1. monoclinic ScBi2SbTe6 in #6, 2D form, 1 layer: r2SCAN+D3(BJ) cleavage energy E_cl 0.3 J/m²
2. rhombohedral LuBiCl6 in #148: r2SCAN+rVV10 ΔE_f -1.9 eV atom⁻¹
3. Pnnm PtGe2 (110)/F-43m InP (110) interface: r2SCAN+rVV10 (remark: this method failed a lab check: work of separation) work of interfacial separation 0.87 J/m²
4. rhombohedral W6Fe7(0001) slab in #166, top layer 3 Fe, then W: r²SCAN E_vac − E_F 4.9 eV